{"compound": "RbCd4As3", "space_group": "P4/mmm, No. 123", "system": "temperature: 300, doping: 20", "method": "a constant relaxation time in r2SCAN with spin-orbit coupling", "thermopower at 300 K for electron doping of 10²⁰ cm⁻³ within the constant scattering time approximation [uV/K]": -84, "p-type Seebeck coefficient S (CRTA, p = 10²⁰ cm⁻³, T = 300 K) [uV/K]": 99}
{"compound": "Zr3Nb6Ge2C7", "space_group": "P-3m1, No. 164", "method": "PBEsol, Reuss's bound at 300 K", "PBEsol-calculated K_Reuss at 300 K [GPa]": 228.4}
{"compound": "CuPt-ordered InGaP2", "method": "DFT-r2SCAN", "magnetization M [μB per atom]": 0.0}
{"compound": "Sc3AlN4", "space_group": "R-3m, No. 166", "method": "LDA (VWN)", "remark": "doubtful: the gap is so narrow that the bands may be crossed or inverted", "theoretical electronic band gap [eV]": 0.1}
{"compound": "Zr4C3N", "space_group": "Pm-3m", "method": "DFT-r2SCAN", "Debye temperature ΘD from the average sound velocity [K]": 735.6}
{"compound": "La3Os4Ge16", "space_group": "I4/mmm, No. 139", "method": "DFT-r2SCAN", "magnetization M [μB per atom]": 0.0}
{"compound": "Cu2GaTe2I", "space_group": "I-4m2, No. 119", "method": "r2SCAN+rVV10", "ΔHf [eV atom⁻¹]": -0.3}
{"compound": "Ti5AlC3H", "space_group": "P3m1, No. 156", "method": "r2SCAN with the coupling to phonons", "electronic specific heat coefficient γ calculated with r2SCAN [mJ/(mol K²)]": 15.84}
{"compound": "Mg2CdBi2", "space_group": "R3m", "method": "DFT-r2SCAN", "magnetization M [μB per atom]": 0.0}
{"compound": "AgMgF5", "space_group": "C2/c, No. 15", "method": "DFT-HSE06", "theoretical electronic band gap [eV]": 2.3}
{"compound": "La2Bi", "space_group": "I4/mmm, No. 139", "method": "r2SCAN+rVV10", "theoretical density [g/cm3]": 7.96, "formation energy ΔEcp relative to the most competing phases [meV atom⁻¹]": -32, "cohesive energy of the solid [eV atom⁻¹]": 4.60, "density of states at the Fermi level [per eV per atom]": 0.79}
{"compound": "LiPdH", "space_group": "P213, No. 198", "method": "DFT-r2SCAN", "theoretical density [g/cm3]": 6.33, "cohesive energy of the solid [eV atom⁻¹]": 3.07}
{"compound": "MoNbAlC", "space_group": "P-6m2, No. 187", "method": "SevenNet-l3i5 (machine-learned potential)", "incompressibility [GPa]": 157}
{"compound": "Sn3SeTe2", "space_group": "P-3m1, No. 164", "method": "DFT-HSE06", "theoretical electronic band gap [eV]": 0.0}
{"compound": "CeRh6Sb", "space_group": "Fm-3m, No. 225", "method": "DFT-r2SCAN", "cell volume per atom [Å^3/atom]": 16}
{"compound": "Nb5Sb4", "space_group": "I4/m", "method": "DFT-PBE", "theoretical density [g/cm3]": 8.15, "formation energy ΔEcp relative to the most competing phases [meV atom⁻¹]": -27, "cohesive energy of the solid [eV atom⁻¹]": 5.39, "density of states at the Fermi level [per eV per atom]": 0.49, "measured": "density = 8.17 g/cm³"}
{"compound": "HgTa2O6", "space_group": "P-31m, No. 162", "method": "DFT-r2SCAN", "theoretical density [g/cm3]": 9.25, "formation energy ΔEcp relative to the most competing phases [meV atom⁻¹]": 56, "cohesive energy of the solid [eV atom⁻¹]": 6.17}
{"compound": "Sn3Se2S4", "space_group": "P-1", "system": "sheet, 1 layer", "method": "PBE+D3(BJ)", "energy of cleavage [J m⁻²]": 0.3}
{"compound": "TiSi", "space_group": "Fm-3m, No. 225", "method": "DFT-r2SCAN", "electronic density of states near the Fermi level (within about 0.2 eV) [states/eV per atom]": 0.242, "average electron speed at the Fermi level [10⁵ m/s]": 3.709, "direction-averaged ωp [eV]": 2.127, "⟨ρλ⟩ (orientational average) [10⁻¹⁶ Ω m²]": 42.79}
{"compound": "Ag2GeS3", "space_group": "Cmc21, No. 36", "method": "DFT-r2SCAN", "ΔHf [eV atom⁻¹]": -0.3, "measured": "formation enthalpy = -198 kJ/mol (298 K, EMF)"}
{"compound": "Bi2Te", "space_group": "P-3m1", "method": "r2SCAN+rVV10", "theoretical density [g/cm3]": 9.05, "formation energy ΔEcp relative to the most competing phases [meV atom⁻¹]": 148, "cohesive energy of the solid [eV atom⁻¹]": 2.54, "density of states at the Fermi level [per eV per atom]": 0.61}
{"compound": "Nb3CN2", "space_group": "I4/mmm", "method": "DFT-PBEsol", "lowest Γ-point phonon frequency excluding acoustic modes (imaginary reported as negative) [cm-1]": 126.2}
{"compound": "Ag2TaNbO6", "space_group": "R3, No. 146", "method": "RPBE", "lowest Γ-point phonon frequency excluding acoustic modes (imaginary reported as negative) [cm-1]": 55.65}
{"compound": "Cs2PdI2Br2", "space_group": "Cmmm, No. 65", "method": "r2SCAN+rVV10", "ΔHf [eV atom⁻¹]": -1.2}
{"compound": "ZrCl4", "space_group": "P21/c, No. 14", "method": "r2SCAN, of the electrons alone", "n_max − n_min": 0.056, "refr. index": 1.898}
{"compound": "Cu2MoRu", "space_group": "P4/mmm, No. 123", "system": "constrained to the Ti2MoRu lattice", "method": "PBEsol+SOC", "electronic density of states near the Fermi level (within about 0.2 eV) [states/eV per atom]": 1.010, "average electron speed at the Fermi level [10⁵ m/s]": 3.302}
{"compound": "AgLuTe2", "space_group": "P-421m", "method": "DFT-r2SCAN", "remark": "without LO-TO splitting", "ω_max(Γ) [cm-1]": 149}
{"compound": "Fe4ZrN5", "space_group": "P3m1, No. 156", "method": "DFT-r2SCAN", "cell volume per atom [Å^3/atom]": 11}
{"compound": "PdCuSn2", "space_group": "P-3m1, No. 164", "method": "DFT-r2SCAN", "⟨ρλ⟩ (orientational average) [10⁻¹⁶ Ω m²]": 10.42, "(ρλ)_ab [10⁻¹⁶ Ω m²]": 9.502, "product of resistivity and electron mean free path along the c direction [10⁻¹⁶ Ω m²]": 12.92, "Poisson's ratio (Hill)": 0.347, "longitudinal acoustic velocity (polycrystalline average) [km s⁻¹]": 4.128, "transverse elastic wave velocity in the polycrystal [km s⁻¹]": 2.000}
{"compound": "spinel CoCr2O4", "space_group": "Fd-3m, No. 227", "method": "r2SCAN+U+rVV10", "largest site-resolved magnetic moment [μ_B]": 2.47, "μ_0M_s [T]": 0.48, "energy of the lowest non-ferromagnetic order relative to the ferromagnetic state [meV per magnetic atom]": -52, "measured": "saturation moment per atom = 0.0257 μB (spinel, 4 K)"}
{"compound": "RuO2", "space_group": "P42/mnm", "method": "PET-OMAD-S (machine-learned potential)", "isotropic shear modulus μ (Hill approximation) [GPa]": 91.83, "VRH Young's modulus [GPa]": 246.9, "C11 [GPa]": 289.8, "C12 [GPa]": 249.8, "C13 [GPa]": 194.8, "C33 [GPa]": 575.3}
{"compound": "Sr2CaCd", "space_group": "P4/mmm, No. 123", "method": "DFT-r2SCAN", "magnetization M [μB per atom]": 0.0}